Calculated properties

At the DFT-r2SCAN level, B2 ScRh shows a vibrational contribution to the entropy at 50 K of 4.2 J/(mol K), a vibrational contribution to the entropy at 100 K of 18.4 J/(mol K), a vibrational contribution to the entropy at 200 K of 44.2 J/(mol K), a vibrational contribution to the entropy at 298 K of 62.2 J/(mol K), a vibrational contribution to the entropy at 600 K of 95.8 J/(mol K) and a vibrational contribution to the entropy at 1000 K of 121.2 J/(mol K).